First-principles data

With WC, we obtain for Ti (Im-3m) a cell volume (2 atoms) of 33.00 Å³.
With r2SCAN+rVV10, we obtain for La2CuScTe5 (Cmc2_1) a cell volume of 1044 Å³ and a number of formula units Z of 4.
With HSEsol, we obtain for Ir2ZnGa (Fm-3m) a cell volume of 212.7 Å³, a number of formula units Z of 4 and a volume per atom of 13.29 Å³.
With r2SCAN+rVV10, we obtain for Fr2AgInI6 (Fm-3m) a cell volume of 1648 Å³ and a number of atoms in the cell of 40.
Calculations on SnGeSi4 (P3m1) with r²SCAN yield a cell volume of 273.4 Å³ and a number of atoms in the cell of 12.
Calculations on K2Ge2F4ICl (Pm) with SCAN yield a cell volume (10 atoms) of 251.5 Å³ and a volume per atom of 25.15 Å³.
With r2SCAN+U, we obtain for CaSmCuO3Cl (P4/nmm) a cell volume of 204.4 Å³ and a number of atoms in the cell of 14.
With r²SCAN, we obtain for CaHfNi4Si4 (P4/mmm) a cell volume (Z = 1) of 141.9 Å³.
With r²SCAN, we obtain for calcium ferrate(VI) (CaFeO4) (I4_1/amd) a cell volume (24 atoms) of 324.7 Å³ and a volume per atom of 13.53 Å³.
With r²SCAN, we obtain for Ba3Sc2Cu6Ga2O5 (Pmm2) a cell volume (18 atoms) of 295.7 Å³.
Calculations on ZnSnO2 (P4mm) with PBE+D3(BJ)+U yield a cell volume (Z = 1) of 66.33 Å³.
With r²SCAN, we obtain for FeCu2Al3 (P4/mmm) a cell volume of 74.76 Å³, a number of atoms in the cell of 6 and a volume per atom of 12.46 Å³.